DFT results

monoclinic NbLa2RbO6 (space group C2/m) by DFT (r2SCAN) -> electrons per atom (filled shells, Rb 4p) 5.9, band centre from the valence band top (filled shells, Rb 4p) -9.21 eV, electrons per atom (filled shells, La 5d) 1.1, band centre from the valence band top (filled shells, La 5d) -2.00 eV, electrons per atom (filled shells, La 4f) 0.2, band centre from the valence band top (filled shells, La 4f) -0.97 eV
rhombohedral Co8NbSc3 (space group R3m) by DFT (r2SCAN) -> electrons per atom (filled shells, Sc 3d) 2.0, band centre from the Fermi level (filled shells, Sc 3d) -2.28 eV, electrons per atom (filled shells, Nb 4d) 4.4, band centre from the Fermi level (filled shells, Nb 4d) -2.62 eV, electrons per atom (filled shells, Co 3d) 7.8, band centre from the Fermi level (filled shells, Co 3d) -2.50 eV
tetragonal PbNa (space group I41/acd) by DFT (r2SCAN) -> electrons per atom (filled shells, Pb 6s) 1.8, band centre from the valence band top (filled shells, Pb 6s) -8.33 eV, electrons per atom (filled shells, Pb 6p) 2.8, band centre from the valence band top (filled shells, Pb 6p) -1.87 eV
monoclinic Al4Rh (space group C2/c) by DFT (r2SCAN) -> electrons per atom (filled shells, Rh 4d) 8.5, band centre from the Fermi level (filled shells, Rh 4d) -3.77 eV, electrons per atom (filled shells, Al 3p) 2.1, band centre from the Fermi level (filled shells, Al 3p) -4.25 eV
YSc2Fe9 (space group R-3m) by DFT (r2SCAN) -> electrons per atom (filled shells, Y 4d) 2.4, band centre from the Fermi level (filled shells, Y 4d) -2.22 eV, electrons per atom (filled shells, Sc 3d) 2.0, band centre from the Fermi level (filled shells, Sc 3d) -1.42 eV, electrons per atom (filled shells, Fe 3d) 6.8, band centre from the Fermi level (filled shells, Fe 3d) -2.18 eV
Sr2HgNpO6 (space group C2/m) by DFT (r2SCAN) -> electrons per atom (filled shells, Hg 5d) 9.9, band centre from the valence band top (filled shells, Hg 5d) -5.66 eV, electrons per atom (filled shells, Np 6d) 1.7, band centre from the valence band top (filled shells, Np 6d) -3.67 eV, electrons per atom (filled shells, Np 5f) 3.6, band centre from the valence band top (filled shells, Np 5f) -1.70 eV
tetragonal ordered MgIn0.5Ga0.5 (space group P4/mmm) by DFT (r2SCAN) -> electrons per atom (filled shells, In 5s) 1.4, band centre from the Fermi level (filled shells, In 5s) -5.55 eV, electrons per atom (filled shells, In 5p) 2.8, band centre from the Fermi level (filled shells, In 5p) -3.17 eV, electrons per atom (filled shells, Ga 4s) 1.5, band centre from the Fermi level (filled shells, Ga 4s) -5.86 eV
monoclinic U3Na2Po6 (space group C2/m) by r2SCAN+rVV10 -> electrons per atom (filled shells, U 6d) 2.2, band centre from the Fermi level (filled shells, U 6d) -3.01 eV, electrons per atom (filled shells, U 5f) 3.0, band centre from the Fermi level (filled shells, U 5f) -0.67 eV, electrons per atom (filled shells, Po 6p) 4.5, band centre from the Fermi level (filled shells, Po 6p) -2.36 eV
orthorhombic Mg4La3Sr (space group Pmmm) by DFT (r2SCAN) -> electrons per atom (filled shells, La 5d) 2.8, band centre from the Fermi level (filled shells, La 5d) -1.06 eV, electrons per atom (filled shells, La 4f) 0.1, band centre from the Fermi level (filled shells, La 4f) -0.59 eV
monoclinic Ti2KCl7 (space group P21/m) by r2SCAN+U+rVV10 -> electrons per atom (filled shells, K 3p) 6.0, band centre from the valence band top (filled shells, K 3p) -13.08 eV, electrons per atom (filled shells, Ti 3d) 2.4, band centre from the valence band top (filled shells, Ti 3d) -2.40 eV, electrons per atom (filled shells, Cl 3p) 5.5, band centre from the valence band top (filled shells, Cl 3p) -3.04 eV
monoclinic V2MnLi3Se6 (space group C2/m) by DFT (r2SCAN) -> electrons per atom (filled shells, Mn 3d) 5.3, band centre from the Fermi level (filled shells, Mn 3d) -3.38 eV, electrons per atom (filled shells, V 3d) 3.7, band centre from the Fermi level (filled shells, V 3d) -1.93 eV, electrons per atom (filled shells, Se 4p) 4.9, band centre from the Fermi level (filled shells, Se 4p) -3.11 eV
tetragonal Pd4LaSe2 (space group P42/mnm) by DFT (r2SCAN) -> electrons per atom (filled shells, Se 4p) 4.3, band centre from the Fermi level (filled shells, Se 4p) -4.85 eV
CrSn3(PO4)6 (space group R3) by DFT (r2SCAN) -> electrons per atom (filled shells, P 3p) 1.0, band centre from the valence band top (filled shells, P 3p) -5.02 eV, electrons per atom (filled shells, O 2p) 5.0, band centre from the valence band top (filled shells, O 2p) -2.76 eV
cubic Cu4MgNd (space group F-43m) by DFT (r2SCAN) -> electrons per atom (filled shells, Nd 5d) 3.0, band centre from the Fermi level (filled shells, Nd 5d) -2.57 eV, electrons per atom (filled shells, Cu 3d) 9.8, band centre from the Fermi level (filled shells, Cu 3d) -3.12 eV
orthorhombic SnCuNi14 (space group Amm2) by DFT (r2SCAN) -> electrons per atom (filled shells, Ni 3d) 8.8, band centre from the Fermi level (filled shells, Ni 3d) -2.19 eV, electrons per atom (filled shells, Cu 3d) 9.7, band centre from the Fermi level (filled shells, Cu 3d) -3.35 eV, electrons per atom (filled shells, Sn 5s) 1.4, band centre from the Fermi level (filled shells, Sn 5s) -9.18 eV
hexagonal Y4BaSi3O13 (space group P63) by DFT (r2SCAN) -> electrons per atom (filled shells, Ba 5p) 5.9, band centre from the valence band top (filled shells, Ba 5p) -9.98 eV, electrons per atom (filled shells, Y 4d) 1.1, band centre from the valence band top (filled shells, Y 4d) -2.74 eV, electrons per atom (filled shells, Si 3p) 0.9, band centre from the valence band top (filled shells, Si 3p) -4.10 eV
cubic PdCo2Te4 (space group Fd-3m) by DFT (r2SCAN) -> electrons per atom (filled shells, Co 3d) 8.0, band centre from the Fermi level (filled shells, Co 3d) -1.64 eV, electrons per atom (filled shells, Pd 4d) 9.3, band centre from the Fermi level (filled shells, Pd 4d) -2.95 eV, electrons per atom (filled shells, Te 5s) 1.8, band centre from the Fermi level (filled shells, Te 5s) -11.77 eV
orthorhombic CaCs2Te2 (space group Ibam) by r2SCAN+rVV10 -> electrons per atom (filled shells, Cs 5p) 6.0, band centre from the valence band top (filled shells, Cs 5p) -8.41 eV, electrons per atom (filled shells, Te 5s) 1.8, band centre from the valence band top (filled shells, Te 5s) -9.35 eV, electrons per atom (filled shells, Te 5p) 5.4, band centre from the valence band top (filled shells, Te 5p) -0.77 eV
monoclinic Y4La3Te8 (space group C2/m) by r2SCAN+rVV10 -> electrons per atom (filled shells, La 5d) 2.2, electrons per atom (filled shells, La 4f) 0.2, band centre from the Fermi level (filled shells, La 4f) -2.27 eV, electrons per atom (filled shells, Y 4d) 2.1, electrons per atom (filled shells, Te 5s) 1.6, band centre from the Fermi level (filled shells, Te 5s) -12.28 eV
monoclinic ZrK2CsCl8 (space group P2/m) by r2SCAN+rVV10 -> electrons per atom (filled shells, Cs 5p) 6.0, band centre from the valence band top (filled shells, Cs 5p) -6.79 eV, electrons per atom (filled shells, K 3p) 6.0, band centre from the valence band top (filled shells, K 3p) -12.17 eV, electrons per atom (filled shells, Zr 4d) 2.4, electrons per atom (filled shells, Cl 3p) 5.5
orthorhombic SnVNb6 (space group Cmmm) by DFT (r2SCAN) -> electrons per atom (filled shells, Nb 4d) 4.3, band centre from the Fermi level (filled shells, Nb 4d) -1.80 eV, electrons per atom (filled shells, V 3d) 3.9, band centre from the Fermi level (filled shells, V 3d) -1.05 eV, electrons per atom (filled shells, Sn 5s) 1.2, band centre from the Fermi level (filled shells, Sn 5s) -8.45 eV
tetragonal Mo3W4V4 (space group I4/mmm) by DFT (r2SCAN) -> electrons per atom (filled shells, V 3d) 3.9, band centre from the Fermi level (filled shells, V 3d) -1.59 eV, electrons per atom (filled shells, W 5d) 4.9, band centre from the Fermi level (filled shells, W 5d) -2.51 eV, electrons per atom (filled shells, Mo 4d) 5.3, band centre from the Fermi level (filled shells, Mo 4d) -2.57 eV
monoclinic Zn3V2Sc4C3 (space group C2/c) by DFT (r2SCAN) -> electrons per atom (filled shells, C 2p) 3.4, band centre from the Fermi level (filled shells, C 2p) -3.07 eV
monoclinic RhPd5Te12 (space group C2/m) by r2SCAN+rVV10 -> electrons per atom (filled shells, Te 5p) 4.1, band centre from the Fermi level (filled shells, Te 5p) -3.28 eV